{"compound": "YAg3Ti4O12", "space_group": "Im-3", "method": "r²SCAN", "mean field temperature [K]": 95, "Curie Weiss temperature [K]": 95, "magnon bandwidth [meV]": 102}
{"compound": "A15 V3Si", "method": "r²SCAN", "mean field temperature [K]": 29, "Curie Weiss temperature [K]": 29, "magnon bandwidth [meV]": 108}
{"compound": "MoNi4Pd", "space_group": "F-43m", "method": "r²SCAN", "mean field temperature [K]": 100, "Curie Weiss temperature [K]": 100}
{"compound": "Y2Ag5F12", "space_group": "C2/m", "method": "r²SCAN", "mean field temperature [K]": 29, "Curie Weiss temperature [K]": -23}
{"compound": "Na3Ca2WO6", "space_group": "C2/m", "method": "r²SCAN+U", "mean field temperature [K]": 6.4, "Curie Weiss temperature [K]": -6.6, "magnon bandwidth [meV]": 3.4, "fastest magnon speed [km/s]": 3.3, "slowest magnon speed [km/s]": 0.22}